Computed values

La4PSbAs2 (space group Cmmm) by DFT-HSE06 → N(E) within ~0.4 eV of EF 0.081 states/eV per atom
AlInTe3 (space group Cc) by a thermal average over PBEsol's bands (fitted to HSE06's, with spin-orbit coupling) → electron conductivity effective mass (HSE06) 0.591 m_e, HSE06 hole conductivity mass m*_cond 0.437 m_e
Zn3Pt4Ca2 (space group Cmce) by DFT-r2SCAN → net magnetization 0.00 Bohr magnetons per atom
ScTeI7 (space group R-3) by r2SCAN+rVV10 → net magnetization 0.00 Bohr magnetons per atom
Zn4AsNBr2 (space group I-4) by DFT-r2SCAN → mean atomic volume 21.2 Å³ per atom
GaLiO2 (space group Pna21) by r2SCAN+rVV10 → density 4.25 g cm⁻³, E_coh 4.84 eV atom⁻¹ [experiment: density = 4.175 g/cm³ (orthorhombic)]
SnMg2S4 (space group Pnma), at 300 K by DFT-r2SCAN → median phonon MFP for thermal transport 32 nm, v_median of heat-carrying phonons 2.7 km/s, median relaxation time τ of the heat carriers 12 ps
V4FeMn15N20 (space group P4/m) by DFT-r2SCAN → bulk modulus K 218 GPa
Ti2Ge (space group I4/mcm), double counting: fixed, bands: pbesol, kelvin: 600 by PBEsol+DMFT at 600 K with a fixed double counting, paramagnetic → band gap of the paramagnetic state from DMFT 0.0 eV, mass enhancement m*/m from DFT+DMFT 1.19, Sommerfeld coefficient γ per formula unit from DMFT 4.4 mJ/(mol K²), maximum persistent local magnetic moment along one axis in the paramagnetic state (DMFT) 0.10 Bohr magnetons, max. local √⟨m_z²⟩ (DMFT) 1.65 Bohr magnetons
Au3Sn on amorphous Al2O3 by DFT-r2SCAN (remark: a learned potential made the glass; this method failed a lab check: effective work function on HfO₂) → effective work function 4.55 eV
YLaO3 (space group Imma) by PET-OMat-S (machine-learned potential) → mean atomic volume 15.7 Å³ per atom
NbKCs2Br6 (space group C2/m) by r2SCAN+rVV10 → electron m* (∥ b) 2.7 m_e, electron effective mass at 11° from the normal to the bc plane 3.9 m_e, electron effective mass along a direction 11° from [001] 8.8 m_e
BaYAgSeS2 (space group Cmcm) by r2SCAN+rVV10 → mean Bader atomic volume of silver 19.3 Å3, mean Bader atomic volume of barium 26.5 Å3, mean Bader atomic volume of yttrium 14.7 Å3, mean Bader atomic volume of selenium 29.5 Å3, mean Bader atomic volume of sulfur 30.6 Å3
BeSO4 (space group I-4), at 3 GPa by DFT-PBEsol → lowest ω_opt(Γ) (< 0 if imaginary) 196.8 1/cm, average lattice thermal conductivity at room temperature 20.10 W/mK, lattice thermal conductivity perpendicular to the c axis at room temperature 20.26 W/mK, c-axis component of the lattice thermal conductivity tensor at room temperature 19.78 W/mK, isotopically pure lattice thermal conductivity κ_pure at room temperature, averaged over x, y and z 20.16 W/mK
C5H6N2O2S (space group P-1) by r2SCAN+rVV10 → hole effective mass mh* at 4° to the [110] axis 1.3 m_e, hole effective mass mh* at 7° to the [1−1−1] axis 5.9 m_e, hole effective mass mh* at 28° to the [1−10] axis 42 m_e
TiRhAl5 (space group P4/mmm) by DFT-r2SCAN → bulk modulus K 124 GPa
C26H24Cl2CoN4O8 (space group P-1) by r2SCAN+rVV10 → cobalt electric field gradient (Vzz) -12.4 ×10²¹ V/m², cobalt electric field gradient (EFG) asymmetry parameter 0.94, size of the Co NMR quadrupolar coupling CQ 126 MHz, highest Co NQR frequency 24.5 MHz, chlorine electric field gradient (Vzz) 34.6 ×10²¹ V/m², chlorine electric field gradient (EFG) asymmetry parameter 0.12
InIrSe3 (space group R-3) by DFT-r2SCAN → average In Bader charge 1.10 e, average Ir Bader charge 0.29 e, average Se Bader charge -0.46 e
Al5Ru6W (space group Cmmm) by DFT-r2SCAN → λ at the reflectance dip 740 nm, reflectivity at the dip 36 %
Pt3Rh2La (space group Cmmm) by DFT-r2SCAN → calculated energy gap 0.00 eV
La6Ge3I5 (space group C2/m) by r2SCAN+rVV10 → imaginary dielectric function ε2 (interband only) at 3 eV 5.6, imaginary dielectric function ε2 (interband only) at 5 eV 6.9
(010)-oriented Tl2Li3Br5 surface (space group C2/m), 6.3 Å film by DFT-HSE06 → surface electron affinity χ 2.64 eV
Lu4SiSe3 (space group I4/mmm) by DFT-HSE06 → calculated energy gap 0.00 eV
junction between β-(Al0.125Ga0.875)2O3 and β-AlGaO3 on β-AlGaO3(−201) by a dielectric-dependent hybrid+SOC → band offset CBM(β-AlGaO3) − CBM(β-(Al0.125Ga0.875)2O3) 0.676 eV, calculated energy gap of β-(Al0.125Ga0.875)2O3 5.458 eV, calculated energy gap of β-AlGaO3 6.335 eV